DFT results

orthorhombic MnHfSb₂O₈ in Cmmm, 300 K; r²SCAN+U; percentage ratio of third-order to harmonic forces under classical thermal sampling: 14; four-phonon scattering as a percentage of all scattering of heat-carrying phonons: 4; 100 × κ_C/(κ_P + κ_C): 2
monoclinic Cu₂NiO₃ in C2/c; r²SCAN+U; ρ_calc: 6.69 g cm⁻³; energy relative to competing phases: 57 meV/atom
monoclinic Mo₂Ga₄Al₃ in C2/m; r2SCAN; cell volume per atom: 15 Å³/atom
NaLiPu2S4 in Cmcm; r2SCAN; E_f: -1.9 eV per atom
monoclinic ordered TiRhSb₀.₅As₀.₅ in Pm, N(As) center, 1a site (0.25, 0, 0.24), most favorable growth conditions for the defect; r²SCAN with HSE06 band edges; energy of formation for net charge +2 with the electron chemical potential at the VBM: 6.09 eV; energy of formation for net charge +1 with the electron chemical potential at the VBM: 5.99 eV; energy of formation for net charge 0 with the electron chemical potential at the VBM: 5.83 eV; energy of formation for net charge -1 with the electron chemical potential at the VBM: 6.14 eV; energy of formation for net charge -2 with the electron chemical potential at the VBM: 6.93 eV; energy of formation for net charge -3 with the electron chemical potential at the VBM: 7.87 eV
Lu in P63/mmc; r2SCAN; K_0: 48 GPa; vs observed: bulk modulus 48 GPa (polycrystal, 298 K)
Fe2Ni9Sn in P4/mmm; r2SCAN; elastic stiffness C11: 286 GPa; elastic stiffness C12: 157 GPa; elastic stiffness C13: 159 GPa; elastic stiffness C33: 277 GPa; elastic stiffness C44: 127 GPa; elastic stiffness C66: 131 GPa
BaAl2Se4 in Cccm, at 300 K; r²SCAN+rVV10; phonon frequency below which 50% of the heat is carried: 41 1/cm; phonon frequency below which 90% of the heat is carried: 151 1/cm
rhombohedral Ca₂P₂Se₆ in R-3; r²SCAN+rVV10; principal EFG component V_zz at the Se site: 47.3 ×10²¹ V/m²; EFG asymmetry parameter η at the Se site: 0.07
monoclinic Ca₃GdTi₄O₁₂ in Pm; r²SCAN+U; principal EFG component V_zz at the Gd site: -10.2 ×10²¹ V/m²; EFG asymmetry parameter η at the Gd site: 0.43; Gd quadrupolar coupling constant C_Q (absolute value): 312 MHz; Gd NQR frequency ν_NQR (highest line): 161 MHz
rhombohedral PtBi₂Te in R-3m; r²SCAN+rVV10; density of states at the Fermi energy including spin-orbit interaction: 0.47 per eV per atom
orthorhombic Ra₂U₂O₇ in Imma; r²SCAN+U; net magnetization: 0.0 μB/atom
TlGa5I6 in C2/m; r²SCAN+rVV10; average QTAIM charge of Tl: 0.56 e; average QTAIM charge of Ga: 0.55 e; average QTAIM charge of I: -0.55 e
Y4TeSe3 in P63/mmc; r2SCAN; cell volume per atom: 25 Å³/atom
marcasite-type nickel diselenide in Pnnm; r2SCAN (remark: without LO-TO splitting); highest phonon wavenumber at q = 0 (without LO–TO splitting): 263 1/cm
RbI (110)/Zn₃Mo₂O₉ (001) interface; r²SCAN+rVV10 with HSE06 band edges; valence band offset of the film with respect to the substrate: 0.917 eV; conduction band offset of the film with respect to the substrate: 1.12 eV
monoclinic C₁₀H₈CdCl₂I₂N₂ in P2₁/c; r²SCAN+rVV10; hole effective mass along the a axis: 0.29 mₑ
monoclinic ordered TiS₀.₅Se₁.₅ in Pm; r²SCAN+rVV10; E_f: -1.4 eV per atom
FrHo5S8 in C2/m; r²SCAN+rVV10; cell volume per atom: 27 Å³/atom
Mn3Co4Si in I4/mmm; r²SCAN+DMFT at 600 K with a fixed double counting, paramagnetic, with an assumed rate for phonons; dc resistivity ρ at T = 600 K (DMFT): 172 μΩ·cm; S (DMFT, 600 K): 10.9 μV K⁻¹
hexagonal GdPdHg in P-62m; r2SCAN; density of states at the Fermi energy including spin-orbit interaction: 0.58 per eV per atom
Sr2Pd6SnAs in R-3m; r2SCAN; 4s orbital population per As atom (occupied states): 1.5; occupied As 4s band centre relative to E_F: -12.39 eV; 4p orbital population per As atom (occupied states): 3.8; occupied As 4p band centre relative to E_F: -4.23 eV
Rh2Ni3 in Immm; PET-OMat-S (machine-learned potential) (remark: without LO-TO splitting); highest phonon wavenumber at q = 0 (without LO–TO splitting): 244 1/cm
tetragonal La₂Pd₅Cu₂In in P4/mbm; r2SCAN; 5d orbital population per La atom (occupied states): 2.1; occupied La 5d band centre relative to E_F: -3.23 eV; 4f orbital population per La atom (occupied states): 0.2; occupied La 4f band centre relative to E_F: -2.57 eV; 4d orbital population per Pd atom (occupied states): 9.3; occupied Pd 4d band centre relative to E_F: -3.20 eV